Task: estimate the DFT-r2SCAN result for BaMgTe₂ in R3m, no. 160.
Answer: unit cell volume (hexagonal axes) 410.1 Å³, number of formula units Z 3 and volume per atom 34.17 Å³

Task: estimate the DFT-r2SCAN result for YCo₂Si₂ in I4/mmm, no. 139.
Answer: cell volume V 144.4 Å³, number of formula units Z 2 and volume per atom 14.44 Å³

Q: What does DFT-r2SCAN give for In₃As₂Sb in Immm, no. 71?
A: The unit cell volume (12 atoms) is 296.9 Å³.

Task: estimate the r²SCAN+rVV10 result for BaLa₅In₂ in P4/mmm, no. 123.
Answer: cell volume V 266.2 Å³, number of atoms in the cell 8 and volume per atom 33.27 Å³

Task: estimate the DFT-PBE result for Ga2AlSbAs2 in Pm.
Answer: volume of the conventional unit cell 307.9 Å³ and number of atoms in the cell 12

Q: What does SevenNet-l3i5 (machine-learned potential) give for rock-salt HfN in Fm-3m?
A: The unit-cell volume is 93.40 Å³, the number of formula units Z is 4 and the volume per atom is 11.67 Å³.

Q: What does PET-MAD-S 1.6 (machine-learned potential) give for Fr₂PtF₅ in P4/mmm, no. 123?
A: The volume of the conventional unit cell (8 atoms) is 179.9 Å³.

Q: What does DFT-PBEsol give for MgHg₄S₂Se₃ in Imm2, no. 44?
A: The unit cell volume is 540.0 Å³, the number of formula units Z is 2 and the volume per atom is 27.00 Å³.

Task: estimate the DFT-PBEsol result for CsK₂Au₂ in I4/mmm, no. 139.
Answer: cell volume V (10 atoms) 373.6 Å³

Task: estimate the DFT-PBEsol result for BaScAuTe₃ in Cmcm, no. 63.
Answer: unit cell volume (24 atoms) 697.7 Å³

Q: What does optB86b-vdW give for NaBa₂Ir in Cmcm, no. 63?
A: The volume of the conventional unit cell is 556.2 Å³ and the number of atoms in the cell is 16.

Task: estimate the DFT-r2SCAN result for Na6TiO4(O2)2 in P21/m.
Answer: conventional cell volume 415.5 Å³ and number of atoms in the cell 30

Q: What does r²SCAN+U give for VW₄O₁₂ in Fmmm, no. 69?
A: The unit cell volume (Z = 4) is 829.6 Å³ and the volume per atom is 12.20 Å³.

Q: What does DFT-r2SCAN give for Y2NBr3 in Ibam?
A: The unit cell volume (24 atoms) is 586.0 Å³.

Task: estimate the DFT-r2SCAN result for La3Pt7B2 in R-3m.
Answer: unit cell volume (hexagonal axes) 626.8 Å³ and number of formula units Z 3

Task: estimate the rev-vdW-DF2 result for NbWTa₂Te₈ in Pmm2, no. 25.
Answer: unit cell volume (Z = 1) 316.8 Å³

Q: What does PET-OMAD-S (machine-learned potential) give for Na3ScIn2S6 in C2/m?
A: The unit-cell volume (Z = 2) is 490.9 Å³.

Q: What does DFT-r2SCAN give for HfNb2CN2 in I4mm?
A: The unit cell volume (Z = 2) is 135.6 Å³.

Task: estimate the SevenNet-l3i5 (machine-learned potential) result for MnAu₂ in I4/mmm, no. 139.
Answer: conventional cell volume 102.2 Å³, number of atoms in the cell 6 and volume per atom 17.04 Å³

Q: What does DFT-r2SCAN give for hcp Ag?
A: The cell volume V is 34.65 Å³ and the number of atoms in the cell is 2.

Task: estimate the MACE-MPA-0 (machine-learned potential) result for Zr₂Al in Cmcm, no. 63.
Answer: cell volume V (Z = 4) 244.9 Å³

Q: What does vdW-DF-cx give for cubic PbTiO₃?
A: The unit-cell volume (Z = 1) is 61.27 Å³.

Q: What does DFT-PBE give for ordered Mg₀.₅Zn₀.₅O in R3m, no. 160?
A: The unit-cell volume (hexagonal axes, 12 atoms) is 146.9 Å³.

Q: What does PET-OMat-S (machine-learned potential) give for ZrV₃O₈ in C2/m, no. 12?
A: The volume of the conventional unit cell is 263.5 Å³ and the number of formula units Z is 2.

Q: What does DFT-PBE give for A7 Sb?
A: The unit cell volume (hexagonal axes) is 191.2 Å³ and the number of atoms in the cell is 6.

Task: estimate the DFT-PBEsol result for VNi2Al2Ga in I4/mmm.
Answer: cell volume V 297.6 Å³ and number of formula units Z 4

Task: estimate the DFT-PBEsol result for ZrSc₅Ru₂Pt₄ in I4/mmm, no. 139.
Answer: cell volume 407.2 Å³, number of atoms in the cell 24 and volume per atom 16.96 Å³

Task: estimate the DFT-r2SCAN result for YFe₄Al₄Si₄ in I4/mmm, no. 139.
Answer: conventional cell volume 349.2 Å³ and number of formula units Z 2

Q: What does vdW-DF3-opt2 give for rock-salt CdTe in Fm3̄m, no. 225?
A: The volume of the unit cell (8 atoms) is 221.6 Å³.

Task: estimate the DFT-PBEsol result for Fe3Se3S in R-3m (remark: doubtful).
Answer: conventional cell volume (hexagonal axes) 687.9 Å³ and number of formula units Z 6

Q: What does PBE+D2 give for 3C-SiC?
A: The conventional cell volume is 82.52 Å³, the number of atoms in the cell is 8 and the volume per atom is 10.31 Å³.

Q: What does PET-OMAD-S (machine-learned potential) give for Li₂Pt₃B in P4₃32, no. 212?
A: The unit cell volume (Z = 4) is 307.8 Å³.